tetragonal Ca2LaSc (space group P4mm, No. 99)
functional: r2SCAN+D3(BJ)
remark: doubtful
average band velocity magnitude at EF: 1.705 10⁵ m/s

cubic MgAu2Ga (space group Fm-3m, No. 225)
functional: DFT (PBEsol)
remark: doubtful
average band velocity magnitude at EF: 11.20 10⁵ m/s

tetragonal MgCd3 (space group I4/mmm, No. 139)
functional: hybrid DFT (HSE06)
remark: doubtful
average band velocity magnitude at EF: 13.79 10⁵ m/s

Ag2NiAu (space group P4/mmm), at 4.5 GPa
functional: hybrid DFT (HSE06)
average band velocity magnitude at EF: 7.918 10⁵ m/s